KYbMn2O6 (space group Cmmm) by r2SCAN -> total spin moment 0.00 μB/formula unit
Na2Hf6N7 (space group R-3m) by r²SCAN+rVV10 -> total spin moment 0.00 μB/formula unit
CuMnO3 (space group P-1) by PBE -> total spin moment 2.0 μB/formula unit
RbFeS2 (space group C2/c) by LDA (remark: other calculations of this phase find no net moment) -> total spin moment 0.90 μB/formula unit
Mg2IrPt2Al (space group P4mm) by r2SCAN -> total spin moment 0.00 μB/formula unit
LaRuGe3 (space group I4mm) by r2SCAN -> total spin moment 0.00 μB/formula unit
BeTiBO4 (space group Aea2) by r²SCAN+U -> total spin moment 0.00 μB/formula unit
K3NpSn2Te6 (space group C2/m) by r²SCAN+rVV10 -> total spin moment 0.00 μB/formula unit
RbMo3F6 (space group C2/m) by r²SCAN+U -> total spin moment 0.00 μB/formula unit
Fe3NiGa12 (space group Amm2) by PBEsol (remark: another spin order may be lower) -> total spin moment 1.34 μB/formula unit
Ti15SiO32 (space group P1) by r2SCAN -> total spin moment 0.00 μB/formula unit
CsMn2F5 (space group Pmmm) by r2SCAN -> total spin moment 0.00 μB/formula unit
FePd3Cu (space group Cmcm) by PBEsol -> total spin moment 4.00 μB/formula unit
Ca4SiN4 (space group P-43m) by PBEsol -> total spin moment 0.00 μB/formula unit
ScTiFe2 (space group Fm-3m) by r2SCAN -> total spin moment 2.11 μB/formula unit
Sr2MnO3 (space group Immm) by r²SCAN+rVV10 -> total spin moment 3.52 μB/formula unit
Nd2Fe15Co2 (space group R-3m) by r2SCAN (remark: 4f moments left out) -> total spin moment 42.08 μB/formula unit
wurtzite CdS (space group P63mc) by HSE06+D3 -> total spin moment 0.00 μB/formula unit
iron antimonate (space group I41/a) by r²SCAN+U -> total spin moment 0.00 μB/formula unit
claudetite (arsenic(III) oxide) by r²SCAN+rVV10 -> total spin moment 0.00 μB/formula unit
CuNiO2 (space group P21/m) by r2SCAN -> total spin moment 0.00 μB/formula unit
MnOF2 (space group Cmc21) by r²SCAN+rVV10 (remark: the magnetic order is undecided) -> total spin moment 3.0 μB/formula unit
AgAuAs2Te2 (space group C2) by r²SCAN+rVV10 -> total spin moment 0.00 μB/formula unit
CaBeSi (space group P63/mmc) by r2SCAN -> total spin moment 0.00 μB/formula unit
potassium hexafluoroaluminate (space group I4/m) by r²SCAN0 -> total spin moment 0.00 μB/formula unit
ZrNbCrC (space group P-6m2) by r2SCAN (remark: another spin order may be lower) -> total spin moment 1.89 μB/formula unit
La2CdGe3 (space group Pnma) by r2SCAN -> total spin moment 0.00 μB/formula unit
PuGa (space group Cmmm) by LDA (remark: another spin order may be lower) -> total spin moment 4.94 μB/formula unit
Ca7Cd(O2)8 (space group P1) by r²SCAN0 -> total spin moment 0.00 μB/formula unit
Ba2Sr6RhAu (space group Fm-3m) by r2SCAN -> total spin moment 0.70 μB/formula unit
MgCdS2 (space group I-42d) by HSEsol -> total spin moment 0.00 μB/formula unit
Sc3Hf6Co8 (space group I4/mmm) by r2SCAN -> total spin moment 7.07 μB/formula unit